formula  symmetry  system  functional  remark  mean electron effective mass [electron masses]  observed
monoclinic wolframite-type CuWO4  -  -  r2SCAN  -  3.40  -
SrPdH6  R-3m  -  WC  -  0.33  -
ThS2Br2  P-1  -  r²SCAN+rVV10  -  17.00  -
Al5C3N  P6_3mc  -  r2SCAN  -  0.37  -
F  R-3m  at 2 GPa  LDA  -  1.47  -
K2MnP2S7  P-1  -  r²SCAN+rVV10  -  2.20  -
Ag3TaS3Te  R3m  -  HSE06  doubtful  1.15  -
CaAu2SnSe4  I222  -  r²SCAN+rVV10  -  0.46  -
NaCuC2  P4/mmm  -  r2SCAN  -  0.35  -
CsVBr3  P6_3/mmc  -  r²SCAN+U+rVV10  -  4.40  -
YZnB5O10  P2_1/c  -  r2SCAN  -  0.73  -
Rb3Bi2Cl9  P321  -  r²SCAN+rVV10  -  0.79  -
In4Se3  Pnnm  -  r²SCAN+rVV10  -  0.17  -
CsAsS2  C2/c  -  r²SCAN+rVV10  -  0.89  -
C22H30N4O12Zn3  P-1  -  r²SCAN+rVV10  -  48.00  -
LuAlO3  Pnma  -  HSE06 with spin-orbit coupling where it matters, over all directions  -  0.43  -
CuCo3(PO4)4  Pm  -  r²SCAN+U  -  1.40  -
Ca5Co2Sc2O12  C2  -  r²SCAN+U  -  8.30  -
Ag2CrO4  I-42m  -  r2SCAN  -  0.91  -
SrPbMnCl6  P-31c  -  r²SCAN+U+rVV10  -  1.10  -
Cs2RbK3TeS2Se3  P1  -  PBEsol  -  0.39  -
AgInCl4  I-4  -  AK13  -  1.58  -
KUOS2  P2_1/m  -  r²SCAN+rVV10  -  28.00  -
Cd3SnS2F6  C2/m  -  r2SCAN  -  0.34  -
C13H13Cl2NO  P2_1  -  r²SCAN+rVV10  -  9.00  -
PbS  I4/mmm  -  r²SCAN+rVV10  -  0.29  PbS (Fm-3m): electron mass = 0.1 m_e
Cd4SSe2Te  R3m  -  r2SCAN  -  0.10  -
Ra2MgCaSe4  P2/m  -  PBEsol  doubtful  0.41  -
Sr2Sb2O4BrCl  P-1  2 + 2 superlattice  HSE06  -  0.95  -
Na5InO4  Pbca  -  r2SCAN  -  0.39  -
KPdHCl6  P-1  -  r²SCAN+rVV10  -  3.70  -
RbZn2Br5  C2  on the lattice of RbZn2I5  HSE06  -  0.45  -